Simulation summary

When Pb2Ba6NF (Fm-3m, #225) is calculated with r²SCAN+rVV10, the reflectivity at 450 nm is 37 %, the reflectivity at 550 nm is 40 %, the reflectivity at 633 nm is 42 % and the reflectivity at 650 nm is 41 %.
We ran DFT (r2SCAN) on La2RhSi (P21/m) and found that its reflectivity at 450 nm is 47 %, its reflectivity at 550 nm is 47 %, its reflectivity at 633 nm is 47 % and its reflectivity at 650 nm is 48 %.
When Ca2MgCu2 (C2/c) is calculated with DFT (r2SCAN), the reflectivity at 450 nm is 66 %, the reflectivity at 550 nm is 77 %, the reflectivity at 633 nm is 79 % and the reflectivity at 650 nm is 80 %.
When PdNbTaTi (F-43m, #216) is calculated with DFT (r2SCAN), the reflectivity at 450 nm is 65 %, the reflectivity at 550 nm is 73 %, the reflectivity at 633 nm is 62 % and the reflectivity at 650 nm is 62 %.
When Zn2AgCu3 (C2/m, #12) is calculated with DFT (r2SCAN), the reflectivity at 450 nm is 48 %, the reflectivity at 550 nm is 76 %, the reflectivity at 633 nm is 93 % and the reflectivity at 650 nm is 94 %.
When Sn6AsSe3S2 (C2/m, #12) is calculated with r²SCAN+rVV10, the reflectivity at 450 nm is 67 %, the reflectivity at 550 nm is 63 %, the reflectivity at 633 nm is 58 % and the reflectivity at 650 nm is 57 %.
We ran DFT (r2SCAN) on Y8P4Se3 (C2/m, #12) and found that its reflectivity at 450 nm is 24 %, its reflectivity at 550 nm is 21 %, its reflectivity at 633 nm is 22 % and its reflectivity at 650 nm is 26 %.
When TiCoPtZn (F-43m) is calculated with DFT (r2SCAN), the reflectivity at 450 nm is 56 %, the reflectivity at 550 nm is 55 %, the reflectivity at 633 nm is 53 % and the reflectivity at 650 nm is 53 %.
We ran DFT (r2SCAN) on ScPt2In2 (Pmmn) and found that its reflectivity at 450 nm is 45 %, its reflectivity at 550 nm is 52 %, its reflectivity at 633 nm is 51 % and its reflectivity at 650 nm is 51 %.
We ran DFT (r2SCAN) on RhCu5Zn2 (Pbam) and found that its reflectivity at 450 nm is 62 %, its reflectivity at 550 nm is 65 %, its reflectivity at 633 nm is 63 % and its reflectivity at 650 nm is 63 %.
We ran DFT (r2SCAN) on Co4DyB (P6/mmm, #191) and found that its reflectivity at 450 nm is 53 %, its reflectivity at 550 nm is 58 %, its reflectivity at 633 nm is 62 % and its reflectivity at 650 nm is 62 %.
We ran DFT (r2SCAN) on NiYGe2 (Cmcm, #63) and found that its reflectivity at 450 nm is 48 %, its reflectivity at 550 nm is 47 %, its reflectivity at 633 nm is 49 % and its reflectivity at 650 nm is 50 %.